Simulation summary

We ran DFT (r2SCAN) on Cu3TeS4 (space group Pmn21) and found that its Fermi-level density of states g(E_F) in the presence of SOC is 0.69 per eV per atom.

We ran r²SCAN+rVV10 on KAuTe2 (space group P4/mbm) and found that its shortest Au–Te distance is 2.67 Å and its shortest K–Te distance is 3.65 Å.